Task: estimate the r2SCAN meta-GGA result for LaMnPdSi2 [I-4m2, no. 119].
Answer: La-site Vzz 0.36 ×10²¹ V/m², asymmetry parameter η of the La EFG tensor 0.00, modulus of the lanthanum nuclear quadrupole coupling e²Qq/h 1.79 MHz, La NQR frequency ν_NQR (highest line) 0.383 MHz, Mn-site Vzz 0.04 ×10²¹ V/m² and asymmetry parameter η of the Mn EFG tensor 0.00

Task: estimate the r2SCAN meta-GGA result for Au4Mg2Rh [I4/mmm, no. 139].
Answer: Mg-site Vzz 1.82 ×10²¹ V/m², asymmetry parameter η of the Mg EFG tensor 0.86, modulus of the magnesium nuclear quadrupole coupling e²Qq/h 8.76 MHz, Mg NQR frequency ν_NQR (highest line) 2.37 MHz and asymmetry parameter η of the Rh EFG tensor 0.00

Task: estimate the r2SCAN meta-GGA result for InS8Zr4 [F-43m, no. 216].
Answer: In-site Vzz -0.04 ×10²¹ V/m², asymmetry parameter η of the In EFG tensor 0.00, modulus of the indium nuclear quadrupole coupling e²Qq/h 0.766 MHz, In NQR frequency ν_NQR (highest line) 0.128 MHz, Zr-site Vzz 1.14 ×10²¹ V/m² and asymmetry parameter η of the Zr EFG tensor 0.00

Q: What does r2SCAN meta-GGA give for B2GaNb4P [P-6m2, no. 187]?
A: The Ga-site Vzz is -13.0 ×10²¹ V/m², the asymmetry parameter η of the Ga EFG tensor is 0.00, the modulus of the gallium nuclear quadrupole coupling e²Qq/h is 53.9 MHz, the Ga NQR frequency ν_NQR (highest line) is 26.9 MHz, the B-site Vzz is 0.05 ×10²¹ V/m² and the asymmetry parameter η of the B EFG tensor is 0.00.

Task: estimate the r2SCAN meta-GGA result for Cu4Si [I4/m].
Answer: Cu-site Vzz 1.92 ×10²¹ V/m², asymmetry parameter η of the Cu EFG tensor 0.36, modulus of the copper nuclear quadrupole coupling e²Qq/h 10.2 MHz, Cu NQR frequency ν_NQR (highest line) 5.22 MHz, Si-site Vzz 0.64 ×10²¹ V/m² and asymmetry parameter η of the Si EFG tensor 0.00

Q: What does r2SCAN meta-GGA give for K2LiInP2 [Cmce]?
A: The Li-site Vzz is 0.024 ×10²¹ V/m², the asymmetry parameter η of the Li EFG tensor is 0.99, the modulus of the lithium nuclear quadrupole coupling e²Qq/h is 0.024 MHz, the Li NQR frequency ν_NQR (highest line) is 0.014 MHz, the In-site Vzz is 1.20 ×10²¹ V/m² and the asymmetry parameter η of the In EFG tensor is 0.94.

Q: What does r2SCAN meta-GGA give for Cs2F8Pb3 [C2/m, no. 12]?
A: The Cs-site Vzz is -3.84 ×10²¹ V/m², the asymmetry parameter η of the Cs EFG tensor is 0.31, the modulus of the cesium nuclear quadrupole coupling e²Qq/h is 0.318 MHz and the Cs NQR frequency ν_NQR (highest line) is 0.068 MHz.

Task: estimate the r²SCAN+rVV10 result for Br12Ca5Sr [C2/m, no. 12].
Answer: Sr-site Vzz 2.39 ×10²¹ V/m², asymmetry parameter η of the Sr EFG tensor 0.00, modulus of the strontium nuclear quadrupole coupling e²Qq/h 17.6 MHz and Sr NQR frequency ν_NQR (highest line) 2.94 MHz

Q: What does r²SCAN+U give for Al3CeEuO7 [Cmm2, no. 35]?
A: The Eu-site Vzz is -15.9 ×10²¹ V/m², the asymmetry parameter η of the Eu EFG tensor is 0.07, the modulus of the europium nuclear quadrupole coupling e²Qq/h is 348 MHz and the Eu NQR frequency ν_NQR (highest line) is 104 MHz.

Q: What does r2SCAN meta-GGA give for CuInZr [P63mc, no. 186]?
A: The Zr-site Vzz is -8.17 ×10²¹ V/m², the asymmetry parameter η of the Zr EFG tensor is 0.00, the modulus of the zirconium nuclear quadrupole coupling e²Qq/h is 34.8 MHz, the Zr NQR frequency ν_NQR (highest line) is 10.4 MHz, the Cu-site Vzz is 0.16 ×10²¹ V/m² and the asymmetry parameter η of the Cu EFG tensor is 0.00.

Q: What does r2SCAN meta-GGA give for CV2Zn MAX phase?
A: The V-site Vzz is 1.70 ×10²¹ V/m², the asymmetry parameter η of the V EFG tensor is 0.00, the modulus of the vanadium nuclear quadrupole coupling e²Qq/h is 2.13 MHz, the V NQR frequency ν_NQR (highest line) is 0.457 MHz, the Zn-site Vzz is -6.84 ×10²¹ V/m² and the asymmetry parameter η of the Zn EFG tensor is 0.00.

Q: What does r2SCAN meta-GGA give for AgGa4 [Imma, no. 74]?
A: The Ag-site Vzz is -2.36 ×10²¹ V/m² and the asymmetry parameter η of the Ag EFG tensor is 0.85.

Q: What does r2SCAN meta-GGA give for Hf8Bi [I4/mmm]?
A: The Bi-site Vzz is -12.8 ×10²¹ V/m², the asymmetry parameter η of the Bi EFG tensor is 0.00, the modulus of the bismuth nuclear quadrupole coupling e²Qq/h is 131 MHz and the Bi NQR frequency ν_NQR (highest line) is 21.9 MHz.

Task: estimate the r2SCAN meta-GGA result for CaMgO6Ti2 [C2/c, no. 15].
Answer: Ca-site Vzz 2.71 ×10²¹ V/m², asymmetry parameter η of the Ca EFG tensor 0.85, modulus of the calcium nuclear quadrupole coupling e²Qq/h 2.68 MHz, Ca NQR frequency ν_NQR (highest line) 0.529 MHz, Mg-site Vzz -0.62 ×10²¹ V/m² and asymmetry parameter η of the Mg EFG tensor 0.16

Task: estimate the r2SCAN meta-GGA result for In5LaPd2 [Immm, no. 71].
Answer: La-site Vzz 11.5 ×10²¹ V/m², asymmetry parameter η of the La EFG tensor 0.04, modulus of the lanthanum nuclear quadrupole coupling e²Qq/h 57.5 MHz, La NQR frequency ν_NQR (highest line) 12.3 MHz, Pd-site Vzz 0.96 ×10²¹ V/m² and asymmetry parameter η of the Pd EFG tensor 0.23

Task: estimate the r2SCAN meta-GGA result for ordered Ba0.2Sr0.4Ca0.4 [P4/mbm, no. 127].
Answer: Ba-site Vzz 8.88 ×10²¹ V/m², asymmetry parameter η of the Ba EFG tensor 0.00, modulus of the barium nuclear quadrupole coupling e²Qq/h 50.7 MHz, Ba NQR frequency ν_NQR (highest line) 25.3 MHz, Sr-site Vzz -1.94 ×10²¹ V/m² and asymmetry parameter η of the Sr EFG tensor 0.49

Task: estimate the r²SCAN+rVV10 result for C9H10EuNO12 [P-1, no. 2].
Answer: N-site Vzz -8.29 ×10²¹ V/m², asymmetry parameter η of the N EFG tensor 0.27, modulus of the nitrogen nuclear quadrupole coupling e²Qq/h 4.10 MHz and N NQR frequency ν_NQR (highest line) 3.35 MHz

Task: estimate the r²SCAN+rVV10 result for C12H11N3O [P21].
Answer: O-site Vzz 22.2 ×10²¹ V/m², asymmetry parameter η of the O EFG tensor 0.78, modulus of the oxygen nuclear quadrupole coupling e²Qq/h 13.7 MHz and O NQR frequency ν_NQR (highest line) 3.77 MHz

Task: estimate the r2SCAN meta-GGA result for Al8GdMn4 [I4/mmm, no. 139].
Answer: Gd-site Vzz 9.66 ×10²¹ V/m², asymmetry parameter η of the Gd EFG tensor 0.00, modulus of the gadolinium nuclear quadrupole coupling e²Qq/h 297 MHz, Gd NQR frequency ν_NQR (highest line) 148 MHz, Mn-site Vzz -6.01 ×10²¹ V/m² and asymmetry parameter η of the Mn EFG tensor 0.10

Q: What does r²SCAN+U give for Cl2CoF2K2 [C2/m, no. 12]?
A: The K-site Vzz is 1.00 ×10²¹ V/m², the asymmetry parameter η of the K EFG tensor is 0.39, the modulus of the potassium nuclear quadrupole coupling e²Qq/h is 1.46 MHz, the K NQR frequency ν_NQR (highest line) is 0.747 MHz, the Co-site Vzz is 10.2 ×10²¹ V/m² and the asymmetry parameter η of the Co EFG tensor is 0.42.

Q: What does r²SCAN+U+rVV10 give for Cl6MnPbTl2 [P-1, no. 2]?
A: The Tl-site Vzz is -4.57 ×10²¹ V/m², the asymmetry parameter η of the Tl EFG tensor is 0.58, the Pb-site Vzz is 5.51 ×10²¹ V/m², the asymmetry parameter η of the Pb EFG tensor is 0.50, the Mn-site Vzz is 0.79 ×10²¹ V/m² and the asymmetry parameter η of the Mn EFG tensor is 0.40.

Q: What does r2SCAN meta-GGA give for CoNZr3 [Cmcm, no. 63]?
A: The Co-site Vzz is -6.31 ×10²¹ V/m², the asymmetry parameter η of the Co EFG tensor is 0.99, the modulus of the cobalt nuclear quadrupole coupling e²Qq/h is 64.1 MHz, the Co NQR frequency ν_NQR (highest line) is 12.3 MHz, the N-site Vzz is -0.50 ×10²¹ V/m² and the asymmetry parameter η of the N EFG tensor is 0.20.

Q: What does r2SCAN meta-GGA give for La2SnO2 [I4/mmm]?
A: The O-site Vzz is 0.74 ×10²¹ V/m², the asymmetry parameter η of the O EFG tensor is 0.00, the modulus of the oxygen nuclear quadrupole coupling e²Qq/h is 0.458 MHz and the O NQR frequency ν_NQR (highest line) is 0.137 MHz.

Task: estimate the r2SCAN meta-GGA result for NbNiSi2 [P4/nmm, no. 129].
Answer: Nb-site Vzz -3.47 ×10²¹ V/m², asymmetry parameter η of the Nb EFG tensor 0.00, modulus of the niobium nuclear quadrupole coupling e²Qq/h 26.9 MHz, Nb NQR frequency ν_NQR (highest line) 4.48 MHz, Ni-site Vzz 1.82 ×10²¹ V/m² and asymmetry parameter η of the Ni EFG tensor 0.00

Q: What does r²SCAN+U give for Fe2O5Sr2 [Fmmm, no. 69]?
A: The Sr-site Vzz is -5.56 ×10²¹ V/m², the asymmetry parameter η of the Sr EFG tensor is 0.24, the modulus of the strontium nuclear quadrupole coupling e²Qq/h is 41.0 MHz and the Sr NQR frequency ν_NQR (highest line) is 6.80 MHz.

Task: estimate the r2SCAN meta-GGA result for Ag2GaMg3 [P4/mmm, no. 123].
Answer: Ag-site Vzz 0.22 ×10²¹ V/m², asymmetry parameter η of the Ag EFG tensor 0.00, Ga-site Vzz -1.32 ×10²¹ V/m², asymmetry parameter η of the Ga EFG tensor 0.00, modulus of the gallium nuclear quadrupole coupling e²Qq/h 5.45 MHz and Ga NQR frequency ν_NQR (highest line) 2.73 MHz

Q: What does r²SCAN+rVV10 give for GeK2MnSe4 [I-42m, no. 121]?
A: The Se-site Vzz is 32.9 ×10²¹ V/m² and the asymmetry parameter η of the Se EFG tensor is 0.30.

Q: What does r²SCAN+rVV10 give for As4La5S [Immm, no. 71]?
A: The S-site Vzz is 0.54 ×10²¹ V/m², the asymmetry parameter η of the S EFG tensor is 0.88, the modulus of the sulfur nuclear quadrupole coupling e²Qq/h is 0.907 MHz and the S NQR frequency ν_NQR (highest line) is 0.508 MHz.

Task: estimate the r²SCAN+rVV10 result for Sb2Zn [P43212, no. 96].
Answer: Zn-site Vzz -0.76 ×10²¹ V/m², asymmetry parameter η of the Zn EFG tensor 0.60, modulus of the zinc nuclear quadrupole coupling e²Qq/h 2.24 MHz and Zn NQR frequency ν_NQR (highest line) 0.632 MHz

Q: What does r2SCAN meta-GGA give for CuNiSb2 [P-3m1, no. 164]?
A: The Ni-site Vzz is -1.55 ×10²¹ V/m², the asymmetry parameter η of the Ni EFG tensor is 0.00, the modulus of the nickel nuclear quadrupole coupling e²Qq/h is 6.08 MHz, the Ni NQR frequency ν_NQR (highest line) is 3.04 MHz, the Cu-site Vzz is -3.76 ×10²¹ V/m² and the asymmetry parameter η of the Cu EFG tensor is 0.00.

Task: estimate the r2SCAN meta-GGA result for AgAlZr [Pnma, no. 62].
Answer: Al-site Vzz 1.33 ×10²¹ V/m², asymmetry parameter η of the Al EFG tensor 0.04, modulus of the aluminum nuclear quadrupole coupling e²Qq/h 4.71 MHz and Al NQR frequency ν_NQR (highest line) 1.41 MHz

Q: What does r²SCAN+rVV10 give for BaIrAuBi2 [P21/m]?
A: The Ba-site Vzz is 2.25 ×10²¹ V/m², the asymmetry parameter η of the Ba EFG tensor is 0.49, the modulus of the barium nuclear quadrupole coupling e²Qq/h is 12.8 MHz and the Ba NQR frequency ν_NQR (highest line) is 6.67 MHz.